- BaGa2Se4 (space group Cccm): r2SCAN meta-GGA cell volume V (Z = 4) 823.5 Å³
- HfGe2SiO8 (space group #12): r2SCAN meta-GGA cell volume V 231.6 Å³, number of atoms in the cell 24
- zinc-blende SiC: DFT (PBEsol) cell volume V 83.14 Å³, number of atoms in the cell 8, volume per atom 10.39 Å³
- diamond cubic Sn: GFN1-xTB (tight binding) cell volume V (8 atoms) 275.4 Å³
- SnGe4SeTe4 (space group #8): DFT (PBEsol) cell volume V 521.9 Å³, number of formula units Z 2
- AgAuNi2 (space group #10): revPBE cell volume V 60.09 Å³, number of formula units Z 1
- WTe2 (space group #187): r²SCAN+rVV10 cell volume V 314.2 Å³, number of atoms in the cell 12, volume per atom 26.18 Å³
- In3Sb2As (space group #20): SevenNet-l3i5 (machine-learned potential) cell volume V 820.2 Å³, number of formula units Z 4
- Sr4Rh7P6 (space group Im-3m): r2SCAN meta-GGA cell volume V 603.5 Å³, number of atoms in the cell 34
- cubic SrF2 (space group #225): PET-MAD-S 1.6 (machine-learned potential) cell volume V (12 atoms) 194.6 Å³
- Au3Cu3Cs2S4 (space group #164): r²SCAN+rVV10 cell volume V (Z = 1) 320.9 Å³
- Mg2Zn3S4Se (space group I-4m2): AM05 cell volume V 434.5 Å³, number of formula units Z 2, volume per atom 21.73 Å³
- NbCu5 (space group Cmmm): MACE-MPA-0 (machine-learned potential) cell volume V (12 atoms) 157.4 Å³
- Pd9Y2La (space group #166): r2SCAN meta-GGA cell volume V (hexagonal axes, Z = 3) 666.0 Å³, volume per atom 18.50 Å³
- GeSi3C3Sn (space group #156): r2SCAN meta-GGA cell volume V 112.4 Å³, number of atoms in the cell 8
- CuHg2AlSe4 (space group I-42m): DFT (PBEsol) cell volume V 398.5 Å³, number of atoms in the cell 16
- SnNb2O6 (space group #12): SevenNet-l3i5 (machine-learned potential) cell volume V (Z = 2) 268.5 Å³
- SnO2 (space group R32): rigid-ion Morse (force field) cell volume V (hexagonal axes) 783.8 Å³, number of atoms in the cell 27, volume per atom 29.03 Å³
- C12H12Cl4N10Zn (space group #2): r²SCAN+rVV10 cell volume V 931.3 Å³, number of atoms in the cell 78
- PdCuKS5 (space group #11): r2SCAN meta-GGA cell volume V (Z = 2) 341.9 Å³
- breyite (CaSiO3) (space group P-1): r2SCAN meta-GGA cell volume V 375.9 Å³, number of atoms in the cell 30
- CrZnLa2O6 (space group #148): DFT (PBEsol) cell volume V (hexagonal axes) 350.1 Å³, number of formula units Z 3
- wurtzite InAs (space group #186): MACE-MPA-0 (machine-learned potential) cell volume V 118.9 Å³, number of atoms in the cell 4, volume per atom 29.74 Å³
- Ga2Pt (space group #123): PET-MAD-S 1.6 (machine-learned potential) cell volume V (Z = 1) 50.54 Å³
- B2 TiAl (space group Pm-3m): PET-OMAD-S (machine-learned potential) cell volume V 31.29 Å³, number of formula units Z 1
- InAu2Zr3 (space group #123): PET-MAD-S 1.6 (machine-learned potential) cell volume V (Z = 1) 122.2 Å³
- Sc3Zn2Ga (space group P4/mmm): r2SCAN meta-GGA cell volume V 111.0 Å³, number of atoms in the cell 6
- Pb3CaS2Se2 (space group #166): PET-OMAD-S (machine-learned potential) cell volume V (hexagonal axes, 24 atoms) 634.1 Å³, volume per atom 26.42 Å³
- NiPd4RuSi3 (space group #38): HSE06 hybrid DFT cell volume V 240.5 Å³, number of atoms in the cell 18, volume per atom 13.36 Å³
- Mg3ZrPt4 (space group Im-3m): DFT (PBEsol) cell volume V 260.4 Å³, number of atoms in the cell 16, volume per atom 16.27 Å³
- MgPbCdCuTe4 (space group P2/m): HSE06 hybrid DFT cell volume V (Z = 1) 228.4 Å³
- Al4Cu (space group #166): r2SCAN meta-GGA cell volume V (hexagonal axes, Z = 3) 223.9 Å³